[vdW-DF-cx] orthorhombic Co2PtNi (Pmmm): cell volume (Z = 1) = 47.39 Å³, volume per atom = 11.85 Å³